PtSc3N (space group Pnma) was studied in r2SCAN meta-GGA (remark: metallic, and in good metals electrons carry most of the heat), where its Pugh ratio (K/G) equals 2.54, its longitudinal acoustic velocity equals 5.46 km s⁻¹, its transverse speed of sound equals 2.78 km s⁻¹, its mean sound velocity vm equals 3.11 km s⁻¹, its θ_Debye equals 364 K and its lower limit of lattice thermal conductivity equals 0.95 W/m-K. Within r2SCAN meta-GGA, Rh2CrMg (space group P4/mmm) (remark: metallic, and in good metals electrons carry most of the heat) is found to have a Pugh ratio (K/G) of 2.01, a longitudinal acoustic velocity of 5.58 km s⁻¹, a transverse speed of sound of 3.05 km s⁻¹, a mean sound velocity vm of 3.40 km s⁻¹, a θ_Debye of 419 K and a lower limit of lattice thermal conductivity of 1.1 W/m-K.